Computed values

[r²SCAN+U] RbCeSi2O6 (C2/c): total spin moment = 1.0 μB per formula unit
[r2SCAN] La2Sc2Ga2O (I4/mmm): magnetic moment per formula unit = 0.00 μB
[r2SCAN] Sc4Bi3Te (Cmmm): magnetic moment = 0.00 μB per formula unit
[r²SCAN+rVV10] K2Be5C3N8 (Pmm2): total magnetic moment = 0.00 μB per formula unit
[r2SCAN] VCo4Ga3 (Cmcm) (remark: another spin order may be lower): net magnetic moment per formula unit = 2.09 μB
[r²SCAN+rVV10] Zr2MoO7 (C2/c): total spin moment per formula unit = 0.00 μB
[r²SCAN+rVV10] MgHgZn2Te4 (I-42m): total magnetic moment = 0.00 μB/formula unit
[PBE] Ti2FeNi2Sn2 (I-42d): net moment = 0.00 μB/formula unit
[HSE06] Hg3Se2S (Cc): total magnetic moment = 0.00 μB/formula unit
[HSEsol] Mn7SiO12 (I41/acd): total spin moment = 29.0 μB per formula unit
[LDA] Ru2CoAl (P4/mmm) (remark: another spin order may be lower): total magnetic moment = 1.54 μB/formula unit
[r2SCAN] Cs2Zn3S4 (Ibam): magnetic moment = 0.00 μB/formula unit